With r2SCAN+rVV10, we obtain for C12H18O5 (space group No. 2) a mean atomic volume of 7.9 Å³/atom.
With r2SCAN with HSE06 band edges, we obtain for crystalline NiPt on amorphous Al2O3 (remark: a learned potential made the glass; doubtful) a p-type barrier height of 3.148 eV.
With DFT-r2SCAN, we obtain for LaY2Mg3 (space group P4/mmm) a main component Vzz of the EFG tensor at La of -7.25 ×10²¹ V/m², an asymmetry parameter of the electric field gradient at La of 0.00, an absolute value of eQV_zz/h at the lanthanum nucleus of 36.1 MHz, a highest La NQR frequency of 7.74 MHz, a main component Vzz of the EFG tensor at Y of 0.31 ×10²¹ V/m² and an asymmetry parameter of the electric field gradient at Y of 0.00.
Calculations on Ag2(NO3)Cl (space group Pnma) with DFT-r2SCAN yield an energy above the ground-state hull of 1 meV atom⁻¹, an E_coh of 3.30 eV atom⁻¹ and a ρ_calc of 4.99 g/cc.
Calculations on RbLiZnPo2 (space group I-4m2) with r2SCAN+rVV10 yield a calculated minimum vertical band gap in the presence of SOC of 0.48 eV.
With DFT-r2SCAN, we obtain for the nickel gallium boride Ni9GaB8 (space group No. 63) an occupation n_3d per Ni atom of 8.8, an occupied Ni 3d band center relative to the Fermi level of -2.51 eV, an occupation n_4s per Ga atom of 1.3, an occupied Ga 4s band center relative to the Fermi level of -7.46 eV, an occupation n_4p per Ga atom of 2.3 and an occupied Ga 4p band center relative to the Fermi level of -4.34 eV.
With DD-RSH-CAM, we obtain for S on F's site in SbO2F (space group Cc) (remark: further charges may be stable) a (3+/+) thermodynamic transition level above the valence band edge of 2.56 eV, a (3+/+) thermodynamic transition level below the conduction band edge of 2.38 eV, a (+/0) thermodynamic transition level above the valence band edge of 3.70 eV, a (0/-) thermodynamic transition level above the valence band edge of 3.88 eV and a (0/-) thermodynamic transition level below the conduction band edge of 1.06 eV.
With r2SCAN with HSE06 band edges, we obtain for a native Hf interstitial (Hf_i) in ordered Hf0.75Zr0.25O2 (space group No. 1) (in the growth that favours it most) (remark: further charges may be stable) an E_f(q = +4, EF = E_VBM) of -10.18 eV and an E_f(q = +3, EF = E_VBM) of -6.16 eV.
With DFT-r2SCAN, we obtain for the (320) face of CdGaSbS (space group No. 29) an E_surf of 0.42 J/m2.
Calculations on the lanthanum cobalt sulfide La2CoS (space group No. 63) with r2SCAN+rVV10 yield a density of electronic states at εF of 0.43 per eV per atom.
With DFT-r2SCAN, we obtain for juangodoyite Na2Cu(CO3)2 (space group No. 14) an elastic stiffness constant C11 of 62.0 GPa, an elastic stiffness constant C12 of 43.7 GPa, an elastic stiffness constant C13 of 30.9 GPa, an elastic stiffness constant C22 of 104 GPa, an elastic stiffness constant C23 of 56.3 GPa and an elastic stiffness constant C33 of 72.4 GPa.
Calculations on the lanthanum indium boride La3InB (space group No. 221) with DFT-r2SCAN yield an occupation n_5p per In atom of 2.3, an occupied In 5p band center relative to the Fermi level of -0.65 eV, an occupation n_2p per B atom of 2.2 and an occupied B 2p band center relative to the Fermi level of -1.15 eV.
With DFT-r2SCAN, we obtain for the Tb-Al compound TbAl3 (space group No. 166) an unscreened Drude plasma energy of 4.21 eV, a minimum unscreened plasma energy over polarizations of 4.12 eV, a lowest plasmon frequency of 14.92 eV, a fraction of incident sunlight absorbed by an opaque specimen of 39 %, a visible light transmittance of a 10 nm film of 15 % and a bandwidth of hyperbolic dispersion of 0.00 eV.
Calculations on the (11-20) face of Li2Ba2PSb (space group No. 187) (7.0 Å film) with DFT-HSE06 yield a surface ionisation energy of 3.17 eV.
Calculations on Ag3TeS (space group No. 148) with DFT-r2SCAN yield an interband ε2 at 3 eV of 10 and an interband ε2 at 5 eV of 7.6.
Calculations on the (100) face of W-Ag compound W7Ag (space group No. 65) (7.9 Å film) with DFT-r2SCAN yield a mean nearest-neighbor separation of 2.588 angstrom, a film thickness t from the outermost nuclear positions of 6.590 angstrom and a minimum interatomic distance of 2.481 angstrom.